Calculated properties

| Crystal | Space group | Method | Average energy of a set of vacancies [eV] |
|---|---|---|---|
| AlSc | Cmcm | DFT-r2SCAN | 1.88 |
| HoSc2Fe9 | R-3m | DFT-r2SCAN | 2.19 |
| SrPtCd2 | Cmcm | r2SCAN+rVV10 | 1.28 |
| Ni14SiTi | P4/mmm | DFT-r2SCAN | 1.07 |